Y2AsTe (space group P63/mmc) by r²SCAN+rVV10 → states at the Fermi level per eV per atom of its element (Y 4d) 0.78, states at the Fermi level per eV per atom of its element (As 4s) 0.002, states at the Fermi level per eV per atom of its element (As 4p) 0.054, states at the Fermi level per eV per atom of its element (Te 5s) 0.004, states at the Fermi level per eV per atom of its element (Te 5p) 0.060
UNBr (space group P4/nmm), neutral vacancy on the N sublattice (V_N), N-rich chemical potentials by r²SCAN+rVV10 → unrelaxed formation energy 4.35 eV
Sr2MgCu2 (space group P4/mbm) by r²SCAN → unscreened plasma energy of free electrons 4.03 eV, least unscreened plasma energy over polarisations 3.70 eV, lowest plasmon 7.16 eV, plasmonic quality −ε1/ε2 at 633 nm 1.6, sunlight absorbed by an opaque piece 31 %, daylight through a 10 nm film 49 %
LiNbO2 (space group P63/mmc), conduction electrons by HSE06+SOC → Seebeck coefficient at 300 K (doping 1e+18 per cm³) -642 μV/K, Seebeck coefficient at 300 K (doping 1e+19 per cm³) -445 μV/K, Seebeck coefficient at 300 K (doping 1e+20 per cm³) -263 μV/K, Seebeck coefficient at 300 K (doping 1e+21 per cm³) -143 μV/K
Ba3Bi2(PO4)4 (space group C2/c), Ba antisite on the Bi site (Ba_Bi) by r²SCAN with HSE06 band edges (remark: further charges may be stable) → emission width at 300 K (electron capture at charge 0) 0.78 eV
ordered VW2.5Mo2.5 (space group C2/m) by r²SCAN (remark: metallic, and in good metals electrons carry most of the heat) → bulk over shear modulus 2.18, longitudinal sound speed 5.78 km/s, transverse sound speed 3.08 km/s, mean sound speed 3.44 km/s, Debye temperature 412 K, minimum lattice thermal conductivity 1.1 W/(m K)
CaCr2O4 spinel by r²SCAN+U → theoretical band gap 2.8 eV
Tm4PbPo4 (space group C2/m) by r²SCAN+rVV10 → states at Fermi level with spin-orbit coupling 0.13 per eV per atom